DFT results

YPtSn3 [I4mm, #107] was studied in r2SCAN, where its volume of the unit cell (Z = 2) equals 253.8 Å³. Within vdW-DF2, InPbTe [R-3m, #166] is found to have a unit cell volume (hexagonal axes) of 793.3 Å³, a number of atoms in the cell of 18 and a volume per atom of 44.07 Å³. RuMoN2 [P4/mmm, #123] was studied in LDA, where its cell volume (Z = 1) equals 38.38 Å³. Within SG4, GaGe2Sb [I-42d, #122] is found to have a cell volume V (Z = 4) of 411.0 Å³. FrZnAmTe3 [Cmcm, #63] was studied in r2SCAN+rVV10, where its volume of the unit cell (Z = 4) equals 898.6 Å³. NaAgTe [P4/nmm] was studied in HSE06, where its cell volume V (Z = 2) equals 155.0 Å³. BaMgTe2O7 [Ama2] was studied in r2SCAN, where its cell volume (44 atoms) equals 621.3 Å³. Within PBEsol, NaCl-type ScSb is found to have a unit cell volume of 195.5 Å³, a number of formula units Z of 4 and a volume per atom of 24.44 Å³.